Calculated properties

* K4SSe (R-3m): RS-DDH computed smallest direct gap 4.147 eV